Ag3Al4La2Pd3 [Amm2] by GGA-PBE → longest distance from La to its first shell of neighbours 3.683 Å